DFT results

M06-SX predicts that L12 VRh$_3$ (under biaxial strain of +0.8% in the (111) plane) has an electronic DOS in a window of about ±0.2 eV centered on the Fermi energy of 0.309 states/eV per atom and an average Fermi velocity of 8.886 10⁵ m/s. r²SCAN+U gives ZnFeRhO$_4$ (Imma) a Bader partial charge averaged over Zn sites of 1.34 e, a Bader partial charge averaged over Fe sites of 1.91 e, a Bader partial charge averaged over Rh sites of 1.35 e and a Bader partial charge averaged over O sites of -1.15 e.